Task: estimate the r2SCAN+U result for Br6ClCs2U (space group R-3, no. 148).
Answer: net magnetic moment μ 0.1 μB per atom

Q: What does r²SCAN give for the copper hafnium oxide Cu3HfO5 (space group P2_1, no. 4)?
A: The net magnetic moment μ is 0.0 μB per atom.

Q: What does r2SCAN+rVV10 give for Ag2O6SbTa (space group R3, no. 146)?
A: The net magnetic moment μ is 0.0 μB per atom.

Task: estimate the PBEsol result for the barium strontium oxide Ba5SrO6 (space group C2/m, no. 12).
Answer: net magnetic moment μ 0.0 μB per atom

Task: estimate the r2SCAN+rVV10 result for the zinc niobium telluride Zn2Nb2Te5 (space group Cm, no. 8).
Answer: net magnetic moment μ 0.1 μB per atom

Q: What does r²SCAN give for the thallium strontium plutonium oxide Tl2SrPu3O12 (space group C2/m, no. 12)?
A: The net magnetic moment μ is 0.0 μB per atom.

Q: What does r2SCAN+rVV10 give for cotunnite-type Cl2Eu?
A: The net magnetic moment μ is 2.3 μB per atom.

Q: What does r2SCANh give for the scandium niobium oxide ScNb3O6 (space group P6_3/mcm, no. 193)?
A: The net magnetic moment μ is 0.0 μB per atom.